Simulation summary

TiSi₂As₂SeS (space group Pnma) was studied in r2SCAN, where its unit-cell volume equals 651.8 Å³, its number of atoms in the cell equals 28 and its volume per atom equals 23.28 Å³.

SrMg₆Zn₄ (space group P6̄m2) was studied in BEEF-vdW, where its unit-cell volume equals 242.6 Å³ and its number of atoms in the cell equals 11.